First-principles data

## LiNbO3-type TaLiO₃, positive charge carriers (holes)
r2SCAN with spin–orbit coupling results
S (600 K, doping 1e+18 cm⁻³): 851 μV/K
S (600 K, doping 1e+19 cm⁻³): 652 μV/K
S (600 K, doping 1e+20 cm⁻³): 455 μV/K
S (600 K, doping 1e+21 cm⁻³): 262 μV/K

## K₃SiF₇ (P4/mbm, No. 127), conduction electrons
HSE06 with spin–orbit coupling results
S (600 K, doping 1e+18 cm⁻³): -505 μV/K
S (600 K, doping 1e+19 cm⁻³): -309 μV/K
S (600 K, doping 1e+20 cm⁻³): -132 μV/K

## TiRuRhAl (F-43m), holes
r2SCAN with spin–orbit coupling results
remark: The undoped crystal's own electrons and holes change the coefficient by 10 μV/K or more up to 10¹⁹ per cm³ at 300 K, up to 10²⁰ at 600 K and up to 10²⁰ at 900 K, and the second set's often at heavier doping and lower temperature too. Those values, of which some even have their sign reversed, hang on the gap, and on giving electrons and holes the same relaxation time. HSE06 gives these bands a gap of 0.45 eV
S (600 K, doping 1e+18 cm⁻³): -19 μV/K
S (600 K, doping 1e+19 cm⁻³): 0 μV/K
S (600 K, doping 1e+20 cm⁻³): 104 μV/K
S (600 K, doping 1e+21 cm⁻³): 52 μV/K

## monoclinic GaAlO3 (C2/m), holes
r2SCAN with spin–orbit coupling results
S (600 K, doping 1e+18 cm⁻³): 798 μV/K
S (600 K, doping 1e+19 cm⁻³): 600 μV/K
S (600 K, doping 1e+20 cm⁻³): 402 μV/K
S (600 K, doping 1e+21 cm⁻³): 210 μV/K

## GaAl3P4 (P-43m), electrons
r2SCAN with spin–orbit coupling results
S (600 K, doping 1e+18 cm⁻³): -607 μV/K
S (600 K, doping 1e+19 cm⁻³): -409 μV/K
S (600 K, doping 1e+20 cm⁻³): -217 μV/K
S (600 K, doping 1e+21 cm⁻³): -74 μV/K

## PdK₂S₂ (Immm, No. 71), conduction electrons
r2SCAN with spin–orbit coupling results
remark: The undoped crystal's own electrons and holes change the coefficient by 10 μV/K or more up to 10¹⁸ per cm³ at 900 K, and the second set's often at heavier doping and lower temperature too. Those values hang on the gap, and on giving electrons and holes the same relaxation time. r2SCAN usually makes a gap too narrow. HSE06 gives these bands a gap of 2.24 eV
S (600 K, doping 1e+18 cm⁻³): -702 μV/K
S (600 K, doping 1e+19 cm⁻³): -504 μV/K
S (600 K, doping 1e+20 cm⁻³): -306 μV/K
S (600 K, doping 1e+21 cm⁻³): -115 μV/K

## Au₂CaO₄ (I4₁/a, No. 88), conduction electrons
HSE06 with spin–orbit coupling results
S (600 K, doping 1e+18 cm⁻³): -696 μV/K
S (600 K, doping 1e+19 cm⁻³): -497 μV/K
S (600 K, doping 1e+20 cm⁻³): -301 μV/K
S (600 K, doping 1e+21 cm⁻³): -118 μV/K

## ThGeS (I4/mmm, No. 139), positive charge carriers (holes)
HSE06 with spin–orbit coupling results
S (600 K, doping 1e+18 cm⁻³): 55 μV/K
S (600 K, doping 1e+19 cm⁻³): 54 μV/K
S (600 K, doping 1e+20 cm⁻³): 50 μV/K

## BiTeS (C2/m, No. 12), conduction electrons
HSE06 with spin–orbit coupling results
S (600 K, doping 1e+18 cm⁻³): -122 μV/K
S (600 K, doping 1e+19 cm⁻³): -133 μV/K
S (600 K, doping 1e+20 cm⁻³): -157 μV/K
S (600 K, doping 1e+21 cm⁻³): -28 μV/K

## AlSiTe₃ (P3̄1m, No. 162), conduction electrons
r2SCAN with spin–orbit coupling results
S (600 K, doping 1e+18 cm⁻³): -610 μV/K
S (600 K, doping 1e+19 cm⁻³): -413 μV/K
S (600 K, doping 1e+20 cm⁻³): -226 μV/K
S (600 K, doping 1e+21 cm⁻³): -85 μV/K

## MgCaGe (P6̄2m, No. 189), conduction electrons
HSE06 with spin–orbit coupling results
S (600 K, doping 1e+18 cm⁻³): -237 μV/K
S (600 K, doping 1e+19 cm⁻³): -206 μV/K
S (600 K, doping 1e+20 cm⁻³): -141 μV/K

## Cd₂OS (Cmc2₁, No. 36), conduction electrons
r2SCAN with spin–orbit coupling results
remark: The undoped crystal's own electrons and holes change the coefficient by 10 μV/K or more up to 10¹⁸ per cm³ at 600 K and up to 10¹⁹ at 900 K, and the second set's often at heavier doping and lower temperature too. Those values hang on the gap, and on giving electrons and holes the same relaxation time. r2SCAN usually makes a gap too narrow. HSE06 gives these bands a gap of 1.06 eV
S (600 K, doping 1e+18 cm⁻³): -297 μV/K
S (600 K, doping 1e+19 cm⁻³): -147 μV/K
S (600 K, doping 1e+20 cm⁻³): -49 μV/K

## Ta₂SnO₆ (C2/m, No. 12), conduction electrons
HSE06 with spin–orbit coupling results
S (600 K, doping 1e+18 cm⁻³): -689 μV/K
S (600 K, doping 1e+19 cm⁻³): -491 μV/K
S (600 K, doping 1e+20 cm⁻³): -296 μV/K
S (600 K, doping 1e+21 cm⁻³): -125 μV/K

## TiCaF₆ (Fm3̄m, No. 225), positive charge carriers (holes)
HSE06 with spin–orbit coupling results
remark: The holes are so heavy that they may hop rather than move in bands, which the calculation assumes
S (600 K, doping 1e+18 cm⁻³): 880 μV/K
S (600 K, doping 1e+19 cm⁻³): 681 μV/K
S (600 K, doping 1e+20 cm⁻³): 483 μV/K
S (600 K, doping 1e+21 cm⁻³): 284 μV/K

## Li₃As (P6₃/mmc, No. 194), positive charge carriers (holes)
HSE06 with spin–orbit coupling results
S (600 K, doping 1e+18 cm⁻³): 572 μV/K
S (600 K, doping 1e+19 cm⁻³): 376 μV/K
S (600 K, doping 1e+20 cm⁻³): 204 μV/K
S (600 K, doping 1e+21 cm⁻³): 84 μV/K

## CdSe (P6₃mc, No. 186), conduction electrons
r2SCAN with spin–orbit coupling results
S (600 K, doping 1e+18 cm⁻³): -295 μV/K
S (600 K, doping 1e+19 cm⁻³): -126 μV/K

## Zn₂CdMgO₄ (I4̄2m, No. 121), positive charge carriers (holes)
r2SCAN with spin–orbit coupling results
S (600 K, doping 1e+18 cm⁻³): 752 μV/K
S (600 K, doping 1e+19 cm⁻³): 554 μV/K
S (600 K, doping 1e+20 cm⁻³): 361 μV/K
S (600 K, doping 1e+21 cm⁻³): 192 μV/K

## Sr(OH)Cl·4H2O (P-1), holes
r2SCAN with spin–orbit coupling results
remark: The holes are so heavy that they may hop rather than move in bands, which the calculation assumes
S (600 K, doping 1e+18 cm⁻³): 826 μV/K
S (600 K, doping 1e+19 cm⁻³): 628 μV/K
S (600 K, doping 1e+20 cm⁻³): 429 μV/K
S (600 K, doping 1e+21 cm⁻³): 231 μV/K

## TaSnF₇ (P2₁/m, No. 11), positive charge carriers (holes)
r2SCAN with spin–orbit coupling results
S (600 K, doping 1e+18 cm⁻³): 804 μV/K
S (600 K, doping 1e+19 cm⁻³): 605 μV/K
S (600 K, doping 1e+20 cm⁻³): 407 μV/K
S (600 K, doping 1e+21 cm⁻³): 206 μV/K

## Ti₃PtS₈ (R3̄m, No. 166), positive charge carriers (holes)
r2SCAN with spin–orbit coupling results
remark: The undoped crystal's own electrons and holes change the coefficient by 10 μV/K or more up to 10¹⁹ per cm³ at 600 K and up to 10²⁰ at 900 K, and the second set's often at heavier doping and lower temperature too. Those values hang on the gap, and on giving electrons and holes the same relaxation time. r2SCAN usually makes a gap too narrow. HSE06 gives these bands a gap of 0.74 eV
S (600 K, doping 1e+18 cm⁻³): 124 μV/K
S (600 K, doping 1e+19 cm⁻³): 277 μV/K
S (600 K, doping 1e+20 cm⁻³): 205 μV/K
S (600 K, doping 1e+21 cm⁻³): 95 μV/K

## α-ZrI₂, conduction electrons
r2SCAN with spin–orbit coupling results
remark: The undoped crystal's own electrons and holes change the coefficient by 10 μV/K or more up to 10¹⁸ per cm³ at 300 K, up to 10²⁰ at 600 K and up to 10²⁰ at 900 K, and the second set's often at heavier doping and lower temperature too. Those values hang on the gap, and on giving electrons and holes the same relaxation time. r2SCAN usually makes a gap too narrow
S (600 K, doping 1e+18 cm⁻³): -47 μV/K
S (600 K, doping 1e+19 cm⁻³): -145 μV/K
S (600 K, doping 1e+20 cm⁻³): -296 μV/K
S (600 K, doping 1e+21 cm⁻³): -129 μV/K

## UCdSr₂O₆ (P2₁/c, No. 14), positive charge carriers (holes)
HSE06 with spin–orbit coupling results
S (600 K, doping 1e+18 cm⁻³): 755 μV/K
S (600 K, doping 1e+19 cm⁻³): 557 μV/K
S (600 K, doping 1e+20 cm⁻³): 360 μV/K
S (600 K, doping 1e+21 cm⁻³): 172 μV/K

## LiSO₃F (C2/m, No. 12), conduction electrons
HSE06 with spin–orbit coupling results
S (600 K, doping 1e+18 cm⁻³): -524 μV/K
S (600 K, doping 1e+19 cm⁻³): -328 μV/K
S (600 K, doping 1e+20 cm⁻³): -147 μV/K

## AgSbTeO6 (P-31c), electrons
HSE06 with spin–orbit coupling results
S (600 K, doping 1e+18 cm⁻³): -451 μV/K
S (600 K, doping 1e+19 cm⁻³): -257 μV/K
S (600 K, doping 1e+20 cm⁻³): -96 μV/K

## MoW₇Se₁₆ (P6̄m2, No. 187), conduction electrons
r2SCAN with spin–orbit coupling results
remark: The undoped crystal's own electrons and holes change the coefficient by 10 μV/K or more up to 10¹⁸ per cm³ at 900 K, and the second set's often at heavier doping and lower temperature too. Those values hang on the gap, and on giving electrons and holes the same relaxation time. r2SCAN usually makes a gap too narrow. HSE06 gives these bands a gap of 1.40 eV
S (600 K, doping 1e+18 cm⁻³): -669 μV/K
S (600 K, doping 1e+19 cm⁻³): -471 μV/K
S (600 K, doping 1e+20 cm⁻³): -277 μV/K
S (600 K, doping 1e+21 cm⁻³): -115 μV/K

## TiAg₂F₆ (P4₂/mnm, No. 136), positive charge carriers (holes)
r2SCAN with spin–orbit coupling results
remark: The holes are so heavy that they may hop rather than move in bands, which the calculation assumes
S (600 K, doping 1e+18 cm⁻³): 864 μV/K
S (600 K, doping 1e+19 cm⁻³): 665 μV/K
S (600 K, doping 1e+20 cm⁻³): 467 μV/K
S (600 K, doping 1e+21 cm⁻³): 269 μV/K

## HfIn₃Y₃Se₈ (R3̄m, No. 166), conduction electrons
HSE06 with spin–orbit coupling results
S (600 K, doping 1e+18 cm⁻³): -538 μV/K
S (600 K, doping 1e+19 cm⁻³): -364 μV/K
S (600 K, doping 1e+20 cm⁻³): -173 μV/K
S (600 K, doping 1e+21 cm⁻³): -48 μV/K

## K3(B12H12)Br (R-3m), holes
r2SCAN with spin–orbit coupling results
S (600 K, doping 1e+18 cm⁻³): 772 μV/K
S (600 K, doping 1e+19 cm⁻³): 574 μV/K
S (600 K, doping 1e+20 cm⁻³): 375 μV/K
S (600 K, doping 1e+21 cm⁻³): 176 μV/K

## PbC12N4H10Cl2 (P-1), holes
r2SCAN with spin–orbit coupling results
S (600 K, doping 1e+18 cm⁻³): 734 μV/K
S (600 K, doping 1e+19 cm⁻³): 536 μV/K
S (600 K, doping 1e+20 cm⁻³): 337 μV/K
S (600 K, doping 1e+21 cm⁻³): 131 μV/K

## SrBaAs₆ (Cm, No. 8), conduction electrons
HSE06 with spin–orbit coupling results
S (600 K, doping 1e+18 cm⁻³): 6 μV/K
S (600 K, doping 1e+19 cm⁻³): -35 μV/K
S (600 K, doping 1e+20 cm⁻³): -137 μV/K
S (600 K, doping 1e+21 cm⁻³): -64 μV/K

## Ti₂ZnLa₂O₈ (P4̄m2, No. 115), positive charge carriers (holes)
HSE06 with spin–orbit coupling results
S (600 K, doping 1e+18 cm⁻³): 784 μV/K
S (600 K, doping 1e+19 cm⁻³): 586 μV/K
S (600 K, doping 1e+20 cm⁻³): 389 μV/K
S (600 K, doping 1e+21 cm⁻³): 204 μV/K

## BiSrO₃ (R3, No. 146), conduction electrons
r2SCAN with spin–orbit coupling results
S (600 K, doping 1e+18 cm⁻³): -781 μV/K
S (600 K, doping 1e+19 cm⁻³): -583 μV/K
S (600 K, doping 1e+20 cm⁻³): -384 μV/K
S (600 K, doping 1e+21 cm⁻³): -185 μV/K